At the r2SCAN+rVV10 level, CuAu-ordered InGaSb2 shows a mass per unit volume of 5.64 g/cm³, a formation energy ΔE_cp relative to the most competing phases of 17 meV per atom and a crystal binding energy relative to isolated atoms of 3.00 eV/atom.
According to WC, the (10-10) surface of YNiIn [P-62m] (12.7 Å film) has a DOS near E_F (about ±0.2 eV) of 0.868 states/eV per atom.
At the r2SCAN+rVV10 with HSE06 band edges level, interstitial tellurium in orthorhombic Sc2TeSe2 [Immm, no. 71] (in the growth environment that most promotes this defect) shows a midgap formation energy of 0.95 eV.
At the r2SCAN+SOC level, electrons in CaZn2F6 [C2/m] shows a peak thermoelectric power factor per relaxation time at room temperature of 3.1 ×10¹⁰ W/(m K² s), a peak thermoelectric power factor per relaxation time at 600 K of 8.7 ×10¹⁰ W/(m K² s) and a peak thermoelectric power factor per relaxation time at 900 K of 16 ×10¹⁰ W/(m K² s).
According to r2SCAN+rVV10 with HSE06 band edges, nitrogen on the selenium site in monoclinic La4N2Se3 [C2/c, no. 15] (Wyckoff 4e, x = 0, y = 0.4, z = 0.25) has a (3+/+) defect level above the top of the valence band of 0.71 eV, a (3+/+) defect level below the bottom of the conduction band of 1.68 eV, a (+/-) defect level above the top of the valence band of 0.88 eV and a (+/-) defect level below the bottom of the conduction band of 1.50 eV.
At the hybrid DFT (HSE06) level, tetragonal tungsten bronze K2CeTa5O15 shows a calculated E_g (direct) of 2.81 eV.
At the r2SCAN+rVV10 level, amorphous (SiO2)0.667(La2O3)0.26(P2O5)0.073 (remark: a learned potential made the glass) shows a harmonic vibrational heat capacity per unit mass at 100 K of 0.208 J/(g K), a harmonic vibrational heat capacity per unit mass at 150 K of 0.300 J/(g K), a harmonic vibrational heat capacity per unit mass at 200 K of 0.371 J/(g K), a harmonic vibrational heat capacity per unit mass at 250 K of 0.428 J/(g K), a harmonic vibrational heat capacity per unit mass at room temperature of 0.474 J/(g K) and a harmonic vibrational heat capacity per unit mass at 400 K of 0.541 J/(g K).
At the DFT (r2SCAN) level, Ba3V2O8 [R-3m] shows a minimum optical phonon frequency ω_min at the Γ point (imaginary modes negative) of 40.88 cm-1, a mean high-frequency relative permittivity of 3.680, a long-wavelength index of refraction (isotropic average) of 1.918 and a birefringence n_∥ − n_⊥ relative to the optic axis of 0.011.
According to DFT (r2SCAN), B2 ZrZn has a highest phonon energy ħω_max of 31 meV.
According to DFT-PBEsol, Na2Ga2TeSe3 [C2] has a volume per atom of 27.6 Å³ per atom.
At the r2SCAN+SOC level, MgZn7O8 [Cm] shows a thermoelectric power of the undoped crystal along its lowest-resistivity direction at 900 K of -666 uV/K, a 900 K undoped thermopower along the axis of second-highest σ of -675 uV/K and a zero-doping Seebeck coefficient at 900 K in the third most conductive principal direction of -724 uV/K.
At the hybrid DFT (HSE06) level, monoclinic Na3Y2NpS6 [C2/m, no. 12] shows a calculated E_g (direct) of 2.15 eV.
According to r2SCAN+rVV10, cubic SrHg(110) on an orthorhombic Bi2MoO6(100) substrate has a minimum distance across the interface d_min of 2.40 Å and an interfacial dipole energy of -1.87 eV.
According to DFT (r2SCAN), orthorhombic La2Co2In [Cmmm, no. 65] has a maximum integrated spin magnetization within an atomic sphere of 1.61 Bohr magnetons.
According to mBEEF, tetragonal BaYSe2H [P4/mmm, no. 123] has a hole eff. mass (directional harmonic avg.) of 0.514 m_e.
According to r2SCAN+SOC, holes in triclinic Ag2VO2(AsO4) [P-1, no. 2] (remark: The undoped crystal's own electrons and holes change the coefficient by 10 μV/K or more up to 10¹⁸ per cm³ at 900 K, and the second set's often at heavier doping and lower temperature too. Those values hang on the gap, and on giving electrons and holes the same relaxation time. r2SCAN usually makes a gap too narrow. HSE06 gives these bands a gap of 2.88 eV; The holes are so heavy that they may hop rather than move in bands, which the calculation assumes) has a thermopower at 600 K for a doping level of 1e+18 cm⁻³ of 800 uV/K, a thermopower at 600 K for a doping level of 1e+19 cm⁻³ of 601 uV/K, a thermopower at 600 K for a doping level of 1e+20 cm⁻³ of 403 uV/K and a thermopower at 600 K for a doping level of 1e+21 cm⁻³ of 205 uV/K.
According to DFT (r2SCAN), Hf2TiAl3 [P63/mmc] has a Ti-site μ_spin magnitude (incl. SOC) of 0.58 Bohr magnetons and a total spin moment M_spin with spin–orbit coupling (SOC) of 0.84 μB per formula unit.
According to r2SCAN with HSE06 band edges, interstitial Ca in Sr4CaO5 [I4/m] (in the growth that favours it most) (remark: further charges may be stable) has an energy of formation for net charge +2 with the electron chemical potential at the VBM of -2.51 eV and an energy of formation for net charge 0 with the electron chemical potential at the VBM of 7.17 eV.
According to hybrid DFT (HSE06), tetragonal Sr4Bi2O [I4mm, no. 107] has an electronic dielectric constant of 8.01, an index of refraction of 2.83, a birefringence of 0.099, a reflectance in the transparent region below the gap of 0.228 and an electronic dipole polarizability of 36.6 Å³ per formula unit.
According to DFT (r2SCAN), tetragonal Sr2ZnAl4Si3 [P-4m2, no. 115] has a bare conduction-electron plasma energy E_p of 5.09 eV, a lowest bare plasma energy over all polarisations of 1.59 eV, a lowest bulk plasmon energy of 13.57 eV, a solar energy absorption of an opaque layer of 40 %, a light transmittance τ_v of a 10 nm layer of 19 % and a width of the hyperbolic region of 0.29 eV.
According to MACE-MPA-0 (machine-learned potential), CoGa2 [Fddd] has a heat of formation of -0.27 eV/atom.
At the DFT (r2SCAN) level, MoMnRh2 [I4/mmm] shows a nearest-neighbour bond length d(Mn–Rh) of 2.70 Å and a nearest-neighbour bond length d(Mo–Rh) of 2.70 Å.
At the r2SCAN+rVV10 level, orthorhombic SrCaCuSe3 [Cmcm, no. 63] shows a ρ × λ (worst axis) of 77.5 ×10⁻¹⁶ Ω m².
According to r2SCAN+SOC, tetragonal Ti6CoRh [I4/mmm, no. 139] has a MAE per unit volume of -0.11 MJ/m³ and a magnetocrystalline energy of -0.084 meV per magnetic atom.
At the r2SCAN+rVV10 level, monoclinic La2YSb3 [C2/m, no. 12] shows a heat of formation of -1.47 eV/atom.
At the DFT (r2SCAN) level, orthorhombic Sc3RhInGa2Ge2 [Amm2, no. 38] shows a bare conduction-electron plasma energy E_p of 2.70 eV, a lowest bulk plasmon energy of 15.13 eV, a solar energy absorption of an opaque layer of 50 %, a light transmittance τ_v of a 10 nm layer of 21 %, a width of the hyperbolic region of 0.00 eV and a ⟨ε_2^inter⟩ (800–2500 nm) of 17.
At the r2SCAN+rVV10 with HSE06 band edges level, a tetragonal ZnGeP2(110)/orthorhombic YF3(010) heterostructure shows a band offset VBM(ZnGeP2) − VBM(YF3) of 5.47 eV and a band offset CBM(ZnGeP2) − CBM(YF3) of -2.98 eV.
At the r2SCAN+SOC level, electrons in kawazulite (Bi2Te2Se) (remark: The undoped crystal's own electrons and holes change the coefficient by 10 μV/K or more up to 10¹⁸ per cm³ at 300 K, up to 10¹⁹ at 600 K and up to 10²⁰ at 900 K, and the second set's often at heavier doping and lower temperature too. Those values hang on the gap, and on giving electrons and holes the same relaxation time. r2SCAN usually makes a gap too narrow. HSE06 gives these bands a gap of 0.27 eV) shows a thermopower at 600 K for a doping level of 1e+18 cm⁻³ of -43 uV/K, a thermopower at 600 K for a doping level of 1e+19 cm⁻³ of -167 uV/K and a thermopower at 600 K for a doping level of 1e+20 cm⁻³ of -97 uV/K.
According to DFT (r2SCAN), orthorhombic LaYIn2 [Pmmm, no. 47] has a mean La spin moment together with the spin it induces in its surroundings of 0.30 Bohr magnetons.
According to hybrid DFT (HSE06), rhombohedral Ba2CaBiO6 [R-3, no. 148] has a largest sphere-integrated O moment magnitude of 0.17 Bohr magnetons.
According to DFT (r2SCAN), monoclinic Sc6GeAs2S3 [C2/m, no. 12] has a germanium electric field gradient (V_zz) of -0.68 ×10²¹ V/m², an EFG asymmetry parameter η at the Ge site of 0.66, an unsigned quadrupole coupling constant (QCC) of Ge of 3.20 MHz, a highest-frequency Ge NQR line of 0.514 MHz, an arsenic electric field gradient (V_zz) of 0.56 ×10²¹ V/m² and an EFG asymmetry parameter η at the As site of 0.04.
At the DFT (r2SCAN) level, tetragonal Ti2NiIr9 [P4/mmm, no. 123] shows a N_3d(E_F) of Ti in states/(eV·Ti atom) of 0.37, a N_3d(E_F) of Ni in states/(eV·Ni atom) of 1.38 and a N_5d(E_F) of Ir in states/(eV·Ir atom) of 0.84.